Simulation summary

Formula, Symmetry, System, Method, Remark, Result, measured
Mg2Zn3SeTe4, "R3m, No. 160", -, PET-OMAD-S+D3(BJ) (machine-learned potential), -, frequency of the lowest Γ-point optical mode (negative values denote imaginary frequencies) 23.70 cm⁻¹; direction-averaged lattice contribution to the thermal conductivity at 300 K 6.784 W/(m·K); phonon thermal conductivity perpendicular to the c-axis at 300 K 7.754 W/(m·K); mean κ_lat of the monoisotopic crystal at T = 300 K 7.009 W/(m·K), -
SrGa2Bi, "P4/mmm, No. 123", -, vdW-DF3-opt1, -, frequency of the lowest Γ-point optical mode (negative values denote imaginary frequencies) -49.26 cm⁻¹, -
Ba2MgCl6, "P-62m, No. 189", -, r²SCAN+D3(BJ), -, frequency of the lowest Γ-point optical mode (negative values denote imaginary frequencies) 48.03 cm⁻¹; mean high-frequency relative permittivity 3.293; mean long-wavelength refractive index 1.815; optical birefringence (extraordinary minus ordinary) -0.028, "Ba2MgCl6 (phase not stated): refractive index 1.726 (at 589 nm, greatest principal value)"
chromium diarsenide, "P-6m2, No. 187", -, WC, -, frequency of the lowest Γ-point optical mode (negative values denote imaginary frequencies) 167.4 cm⁻¹, -
Ba2CN2BrI, "Cm, No. 8", at 3 GPa, DFT (PBEsol), -, frequency of the lowest Γ-point optical mode (negative values denote imaginary frequencies) 60.07 cm⁻¹; mean high-frequency relative permittivity 3.930; mean long-wavelength refractive index 1.982, -
Mg4Cu2In, "R-3m, No. 166", -, PET-MAD-S 1.6 (machine-learned potential), -, frequency of the lowest Γ-point optical mode (negative values denote imaginary frequencies) 74.21 cm⁻¹, -
Ra2AsI, "R-3m, No. 166", -, DFT (PBEsol), -, frequency of the lowest Γ-point optical mode (negative values denote imaginary frequencies) 50.17 cm⁻¹, -
YAlF6, "Fm-3m, No. 225", -, DFT (PBEsol), -, frequency of the lowest Γ-point optical mode (negative values denote imaginary frequencies) 16.08 cm⁻¹, -
SrPbFeTaO6, F-43m, -, DFT (PBEsol), not the ground state, frequency of the lowest Γ-point optical mode (negative values denote imaginary frequencies) -131.6 cm⁻¹, -
ZrSn2Te6, "P-31m, No. 162", -, rVV10, -, frequency of the lowest Γ-point optical mode (negative values denote imaginary frequencies) 28.62 cm⁻¹, -
Ca2Pd4SiGeSb2, "Amm2, No. 38", on the lattice of Ca2Pd4SiGeAs2, DFT (r2SCAN), -, frequency of the lowest Γ-point optical mode (negative values denote imaginary frequencies) 55.80 cm⁻¹, -
SiBiS3, P-31m, -, DFT-LDA, -, frequency of the lowest Γ-point optical mode (negative values denote imaginary frequencies) 26.65 cm⁻¹, -
RbYS2, "R-3m, No. 166", -, DFT (PBEsol), -, frequency of the lowest Γ-point optical mode (negative values denote imaginary frequencies) 78.34 cm⁻¹; direction-averaged lattice contribution to the thermal conductivity at 300 K 4.226 W/(m·K); phonon thermal conductivity perpendicular to the c-axis at 300 K 4.798 W/(m·K); c-axis lattice thermal conductivity at 300 K 3.081 W/(m·K); mean κ_lat of the monoisotopic crystal at T = 300 K 4.267 W/(m·K), -
Sr2Bi2O7, "Imma, No. 74", -, hybrid DFT (HSE06), -, frequency of the lowest Γ-point optical mode (negative values denote imaginary frequencies) 54.11 cm⁻¹, -
GeSiC2, "P-4m2, No. 115", at 4 GPa, DFT (r2SCAN), -, frequency of the lowest Γ-point optical mode (negative values denote imaginary frequencies) 298.6 cm⁻¹; direction-averaged lattice contribution to the thermal conductivity at 300 K 253.1 W/(m·K); phonon thermal conductivity perpendicular to the c-axis at 300 K 274.1 W/(m·K); c-axis lattice thermal conductivity at 300 K 211.0 W/(m·K); mean κ_lat of the monoisotopic crystal at T = 300 K 400.0 W/(m·K), -
TiTa2W3, "P4/mmm, No. 123", -, PET-OMAD-S (machine-learned potential), -, frequency of the lowest Γ-point optical mode (negative values denote imaginary frequencies) 65.57 cm⁻¹, -
ScGa2AlN4, P-4m2, -, DFT (PBEsol), -, frequency of the lowest Γ-point optical mode (negative values denote imaginary frequencies) 126.4 cm⁻¹; mean high-frequency relative permittivity 5.976; mean long-wavelength refractive index 2.445; optical birefringence (extraordinary minus ordinary) 0.009, -
IGZO, "R3m, No. 160", -1% uniaxial strain along [0001], DFT (r2SCAN), -, frequency of the lowest Γ-point optical mode (negative values denote imaginary frequencies) 90.52 cm⁻¹; direction-averaged lattice contribution to the thermal conductivity at 300 K 21.94 W/(m·K); phonon thermal conductivity perpendicular to the c-axis at 300 K 24.27 W/(m·K); mean κ_lat of the monoisotopic crystal at T = 300 K 22.40 W/(m·K), -
CdBi2PbO6, "R3, No. 146", -, SevenNet-l3i5 (machine-learned potential), -, frequency of the lowest Γ-point optical mode (negative values denote imaginary frequencies) 75.93 cm⁻¹, -
CoPdGe4, "R-3m, No. 166", -3% biaxial strain in the (0001) plane, DFT (PBEsol), -, frequency of the lowest Γ-point optical mode (negative values denote imaginary frequencies) 66.74 cm⁻¹, -
NaRhO2, R3m, -, DFT (PBEsol), doubtful, frequency of the lowest Γ-point optical mode (negative values denote imaginary frequencies) 151.7 cm⁻¹, -
ScNi4Pb, "Cmmm, No. 65", on the lattice of ScNi4Ga, DFT (r2SCAN), -, frequency of the lowest Γ-point optical mode (negative values denote imaginary frequencies) -70.80 cm⁻¹, -
Mg4Au3Ga, "P4/mmm, No. 123", -, hybrid DFT (HSE06), -, frequency of the lowest Γ-point optical mode (negative values denote imaginary frequencies) 46.40 cm⁻¹, -
MgCoGe, "P4/nmm, No. 129", +0.75% biaxial strain in the (001) plane, DFT (PBEsol), -, frequency of the lowest Γ-point optical mode (negative values denote imaginary frequencies) 141.1 cm⁻¹, -